Computed values

ZnMgS2 (space group P3m1) by GGA-PBEsol => cell volume 83.46 Å³, number of formula units Z 1